Simulation summary

Q: What does r2SCAN+rVV10 give for BaI2 in P-62m?
A: The vibrational contribution to the entropy at 50 K is 41.4 J/(mol K), the vibrational contribution to the entropy at 100 K is 84.3 J/(mol K), the vibrational contribution to the entropy at 200 K is 133.5 J/(mol K), the vibrational contribution to the entropy at 298 K is 162.9 J/(mol K), the vibrational contribution to the entropy at 600 K is 215.1 J/(mol K) and the vibrational contribution to the entropy at 1000 K is 253.2 J/(mol K).
Experimentally, BaI2 (Pnma) has a standard entropy of 171.1 J/(mol K) (298.15 K).

Task: estimate the PBEsol+DMFT result for Ta$_2$WTi in F$\bar{4}$3m, no. 216.
Answer: electronic specific-heat coefficient γ 14.652 mJ/(mol K²)

Task: estimate the r2SCAN, quasi-harmonic to first order, at constant pressure, with the electrons' part, if any result for TaFeCo4 in P3m1.
Answer: C$_P$ (r²SCAN, T = 300 K) 142.8 J/(mol K)

Q: What does DFT (r2SCAN) give for Ti2FePdSb2 in I-42d?
A: The C$_V$,m at 50 K is 31.2 J/(mol K), the C$_V$,m at 100 K is 84.6 J/(mol K), the C$_V$,m at 200 K is 127.2 J/(mol K), the C$_V$,m at 298 K is 138.6 J/(mol K), the C$_V$,m at 600 K is 147.0 J/(mol K) and the C$_V$,m at 1000 K is 148.8 J/(mol K).

Q: What does DFT (r2SCAN) give for CaZrO3 in R3c?
A: The C$_V$,m at 50 K is 11.0 J/(mol K), the C$_V$,m at 100 K is 39.5 J/(mol K), the C$_V$,m at 200 K is 80.5 J/(mol K), the C$_V$,m at 298 K is 99.5 J/(mol K), the C$_V$,m at 600 K is 117.0 J/(mol K) and the C$_V$,m at 1000 K is 122.0 J/(mol K).
Experiment gives CaZrO3 (Pnma) a heat capacity of 23.88 cal/(mol K) (298 K).

Task: estimate the DFT (r2SCAN) result for Nd$_5$Fe$_2$B$_6$ in R$\bar{3}$m, no. 166.
Answer: energy above the convex hull 32 meV atom⁻¹, D(E$_F$) 0.41 per eV per atom, bare Sommerfeld coefficient 12.5 mJ/(mol K²), mass density 6.96 g/cm3 and μ$_{net}$ without 4f moments 0.00 μB per formula unit

Task: estimate the PET-MAD, harmonic, on a structure that the potential relaxed and DFT didn't result for AuInGa$_2$O$_6$ in Cmmm, no. 65.
Answer: upper-to-lower edge frequency ratio of the lowest phonon band gap (machine-learning potential, 1 if no gap) 1.09, zero-point vibrational energy (ZPVE) from a machine-learning interatomic potential 65.2 meV atom⁻¹ and harmonic lattice entropy at 298 K from ML force field phonons 203 J/(mol K)

Task: estimate the r2SCAN+rVV10 result for Tl$_2$TcOF$_5$ in Fmm2, no. 42.
Answer: energy above the convex hull 83 meV atom⁻¹, cohesive energy (E$_{coh}$) 4.16 eV/atom, D(E$_F$) 0.04 per eV per atom, bare Sommerfeld coefficient 0.81 mJ/(mol K²), mass density 6.75 g/cm3 and formation energy per atom including spin-orbit coupling -2.047 eV/atom

Q: What does PBEsol+DMFT give for Fe$_2$Se$_2$S in C2, no. 5?
A: The electronic specific-heat coefficient γ is 6.715 mJ/(mol K²).

Task: estimate the DFT (r2SCAN) result for SrYPt10 in Pmmm.
Answer: energy above the convex hull 0.0 meV atom⁻¹, cohesive energy (E$_{coh}$) 5.90 eV/atom, D(E$_F$) 0.65 per eV per atom, bare Sommerfeld coefficient 18.5 mJ/(mol K²), mass density 16.03 g/cm3 and formation energy per atom including spin-orbit coupling -0.648 eV/atom

Q: What does r2SCAN+DMFT at 600 K with a fixed double counting give for Ti$_3$OsIr in P4mm, no. 99 (double counting: fixed, bands: r2scan, kelvin: 600)?
A: The proportion of states on the magnetic ions at the poorer edge of the DMFT band gap, defined as 0 if the gap is absent or set by a broad band is 0.00 % and the electronic heat capacity coefficient by DMFT is 4.5 mJ/(mol K²).

Q: What does DFT (r2SCAN) give for U$_2$In$_3$Sn$_3$ in Pmmm, no. 47?
A: The energy above the convex hull is 0.0 meV atom⁻¹, the cohesive energy (E$_{coh}$) is 3.79 eV/atom, the D(E$_F$) is 0.57 per eV per atom, the bare Sommerfeld coefficient is 10.72 mJ/(mol K²), the mass density is 9.67 g/cm3 and the formation energy per atom including spin-orbit coupling is -0.296 eV/atom.

Task: estimate the DFT (r2SCAN) result for ZrNbSb in Pnma.
Answer: energy above the convex hull 7 meV atom⁻¹, cohesive energy (E$_{coh}$) 5.51 eV/atom, D(E$_F$) 0.45 per eV per atom, bare Sommerfeld coefficient 3.21 mJ/(mol K²), mass density 8.08 g/cm3 and formation energy per atom including spin-orbit coupling -0.620 eV/atom

Task: estimate the PET-OMAD-S (machine-learned potential) result for WSi in P2$_1$3, no. 198.
Answer: lowest zone-center optical phonon frequency (negative if imaginary) 102.5 cm^-1, mean linear expansion coefficient α at 300 K 6.969 ppm/K, Gruneisen gamma at 300 K 1.889, heat capacity at 300 K under constant pressure 44.86 J/(mol K) and entropy S at T = 298.15 K 56.56 J/(mol K)

Q: What does PBEsol+DMFT give for Ti2MoTe6 in C2/m?
A: The electronic specific-heat coefficient γ is 28.107 mJ/(mol K²).

Task: estimate the DFT (r2SCAN) result for PuCuPO in P4/nmm, no. 129.
Answer: energy above the convex hull 0.0 meV atom⁻¹, cohesive energy (E$_{coh}$) 5.20 eV/atom, D(E$_F$) 0.60 per eV per atom, bare Sommerfeld coefficient 5.64 mJ/(mol K²), mass density 9.86 g/cm3 and formation energy per atom including spin-orbit coupling -1.867 eV/atom

Task: estimate the PBEsol+DMFT result for the (110) surface of MgVCo$_2$ in P4/mmm, no. 123 (8.1 Å film).
Answer: electronic specific-heat coefficient γ 10.192 mJ/(mol K²)

Q: What does DFT (r2SCAN) give for La$_3$RuGe in Pm, no. 6?
A: The energy above the convex hull is 31 meV atom⁻¹, the cohesive energy (E$_{coh}$) is 4.99 eV/atom, the D(E$_F$) is 0.63 per eV per atom, the bare Sommerfeld coefficient is 7.40 mJ/(mol K²) and the mass density is 6.90 g/cm3.

Q: What does r2SCAN+U give for Ca$_2$HfMoO$_6$ in P2$_1$/c, no. 14?
A: The vibrational contribution to the entropy at 50 K is 10 J/(mol K), the vibrational contribution to the entropy at 100 K is 46 J/(mol K), the vibrational contribution to the entropy at 200 K is 130 J/(mol K), the vibrational contribution to the entropy at 298 K is 202 J/(mol K), the vibrational contribution to the entropy at 600 K is 355 J/(mol K) and the vibrational contribution to the entropy at 1000 K is 477 J/(mol K).

Q: What does PBEsol+DMFT give for TaWCo$_6$ in Pmm2, no. 25 (+1% biaxial strain in the (001) plane)?
A: The electronic specific-heat coefficient γ is 48.448 mJ/(mol K²).

Task: estimate the PBEsol+DMFT result for Lu$_2$Mo$_2$C$_3$ in C2/m, no. 12 (-1.5% biaxial strain in the (001) plane).
Answer: electronic specific-heat coefficient γ 4.767 mJ/(mol K²)

Q: What does DFT (r2SCAN) give for Ca$_4$As$_2$S in I$\bar{4}$2d, no. 122?
A: The vibrational contribution to the entropy at 50 K is 20.3 J/(mol K), the vibrational contribution to the entropy at 100 K is 76.3 J/(mol K), the vibrational contribution to the entropy at 200 K is 170.8 J/(mol K), the vibrational contribution to the entropy at 298 K is 235.2 J/(mol K), the vibrational contribution to the entropy at 600 K is 353.5 J/(mol K) and the vibrational contribution to the entropy at 1000 K is 441.7 J/(mol K).

Q: What does r2SCAN+rVV10 give for Ti$_2$Te$_3$ in P2$_1$/m, no. 11?
A: The energy above the convex hull is 0.0 meV atom⁻¹, the cohesive energy (E$_{coh}$) is 4.34 eV/atom, the D(E$_F$) is 0.44 per eV per atom, the bare Sommerfeld coefficient is 5.20 mJ/(mol K²), the mass density is 6.21 g/cm3 and the formation energy per atom including spin-orbit coupling is -0.863 eV/atom.

Q: What does DFT (r2SCAN) give for TiPd5Si in P4/mmm?
A: The energy above the convex hull is 0.0 meV atom⁻¹, the cohesive energy (E$_{coh}$) is 4.96 eV/atom, the D(E$_F$) is 0.28 per eV per atom, the bare Sommerfeld coefficient is 4.55 mJ/(mol K²) and the mass density is 9.66 g/cm3.